r2SCAN predicts that Ca<sub>3</sub>Au<sub>9</sub>Sn<sub>2</sub> (Immm) has an ε″ (interband, 3 eV) of 6.1 and an ε″ (interband, 5 eV) of 5.6. PBEsol predicts that the Mn<sub>2</sub>Co<sub>2</sub>SiGe (11-20) surface (P-6m2) (film 6.0 angstroms in thickness) has an average distance from each atom to its closest neighbor of 2.372 Å, a film thickness (nucleus to nucleus) of 4.462 Å and a shortest nearest-neighbor distance of 2.288 Å. r2SCAN predicts that LaFe6Sn6 (P6/mmm) has a shortest Fe–Fe distance of 2.75 Å, a nearest-neighbour Fe–Sn distance of 2.75 Å, a shortest Sn–Sn distance of 2.88 Å and a nearest-neighbour La–Sn distance of 3.10 Å. r2SCAN gives TiNiGe (R3m) a net magnetization of 0.00 Bohr magnetons per atom. DD-RSH-CAM gives a lithium atom occupying a strontium lattice site in paracelsian-type SrGa<sub>2</sub>Si<sub>2</sub>O<sub>8</sub> (remark: further charges may be stable) a trap level E<sub>t</sub> − E<sub>v</sub> (0/-) of 2.74 eV and a trap depth E<sub>c</sub> − E<sub>t</sub> (0/-) of 5.86 eV. r2SCAN with spin-orbit coupling predicts that TlSnO<sub>3</sub> (R-3) has a signed inversion gap at the r2SCAN level (positive if normal, negative if inverted) of -0.45 eV. r2SCAN+rVV10 gives Ir-193 Mossbauer data on IrIn<sub>4</sub>S<sub>2</sub> (C2/m) an Ir isomer shift δ (vs. Ir metal) of -0.26 mm/s. r2SCAN+rVV10 predicts that La6SbSe2S3 (C2/m) has an ε″ (interband, 0.5 eV) of 70, an ε″ (interband, 0.75 eV) of 35, an ε″ (interband, 1 eV) of 12, an ε″ (interband, 1.25 eV) of 5.6, an ε″ (interband, 1.5 eV) of 3.4 and an ε″ (interband, 2 eV) of 2.7. r2SCAN gives LaYTiO<sub>5</sub> (P2<sub>1</sub>/c) a density of 5.20 g cm⁻³, a formation energy ΔE<sub>cp</sub> relative to the most competing phases of 4 meV/atom and a cohesive energy per atom of 7.08 eV/atom. HSE06 predicts that Zr on Hf's site in amorphous HfO2 (mean over sites) (remark: this method failed its lab check; a learned potential made the glass; the carrier often lies away from the defect) has a trap level E<sub>t</sub> − E<sub>v</sub> (+/0) of 0.91 eV, a trap depth E<sub>c</sub> − E<sub>t</sub> (+/0) of 4.71 eV, a trap level E<sub>t</sub> − E<sub>v</sub> (0/-) of 4.99 eV and a trap depth E<sub>c</sub> − E<sub>t</sub> (0/-) of 0.63 eV. r2SCAN gives mu-Nb6Co7 (R-3m) a cell volume per atom of 13.9 Å³/atom. LDA gives Sn<sub>2</sub>Si<sub>4</sub>C<sub>5</sub>Ge (Pmm2) (15 GPa) a density of electronic states g(E) within roughly 0.4 eV on either side of the Fermi level of 0.089 states/eV per atom. r2SCAN predicts that Y<sub>3</sub>MgAgAu<sub>2</sub>Al<sub>2</sub> (Amm2) has a bulk elastic modulus of 87 GPa. r2SCAN predicts that Na4Sc3PuS8 (R-3m) has a local magnetic moment on Pu of 4.64 Bohr magnetons. r2SCAN gives Zr<sub>2</sub>Nb<sub>4</sub>Mn<sub>12</sub>Ga<sub>9</sub>C<sub>9</sub> (C2/m) an E<sub>f</sub> of -0.33 eV/atom. r2SCAN gives La2YAg6 (P6/mmm) an absorption cross section per particle volume (C<sub>abs</sub>/V) for a small sphere immersed in water, 400 to 700 nm of 34 μm²/μm³ and an absorption cross section per particle volume (C<sub>abs</sub>/V) for a small sphere immersed in water, 700 to 1350 nm of 3.9 μm²/μm³. r2SCAN gives PdVO<sub>4</sub> (I4<sub>1</sub>md) a net magnetization of 0.00 Bohr magnetons per atom. HSE06 gives GaRhSe<sub>3</sub> (Pnma) a calculated minimum vertical gap between the valence and conduction bands of 2.07 eV and a calculated band gap with SOC of 1.99 eV. r2SCAN shifted to the HSE06 gap + spin-orbit coupling gives K<sub>2</sub>BiMoO<sub>4</sub>(PO<sub>4</sub>) (Ibca) an a-axis refractive index at 589 nm of 1.87, a refractive index n<sub>b</sub> at 589 nm of 1.90 and a RI at 589 nm (along c) of 1.87. r2SCAN+rVV10 predicts that La(H2PO2)3·H2O (P-1) has a shear modulus of 9.7 GPa, an E-modulus of 25.9 GPa, a transverse contraction ratio of 0.33, a density of 2.69 g cm⁻³, a bulk modulus B of 24.4 GPa and an A^U of 4.0. HSE06 + spin-orbit coupling gives conduction electrons in HfPdSi (Pnma) a thermopower at 900 K for a doping level of 1e+18 cm⁻³ of -7 μV/K, a thermopower at 900 K for a doping level of 1e+19 cm⁻³ of -8 μV/K, a thermopower at 900 K for a doping level of 1e+20 cm⁻³ of -22 μV/K and a thermopower at 900 K for a doping level of 1e+21 cm⁻³ of -66 μV/K. r2SCAN predicts that a neutral nitrogen monovacancy in YWN<sub>2</sub> (Pnma) has a total magnetic moment difference (cell with one vacancy minus perfect cell) of 0.00 Bohr magnetons. r2SCAN+rVV10 gives BSe (R-3m) a B root mean square displacement (1D RMSD) at 298 K of 0.081 Å and a Se root mean square displacement (1D RMSD) at 298 K of 0.075 Å. r2SCAN predicts that Fe<sub>6</sub>NiIr (P4/mmm) has a mean Fe Bader volume of 11.0 Å^3, a mean Ni Bader volume of 12.7 Å^3 and a mean Ir Bader volume of 18.5 Å^3.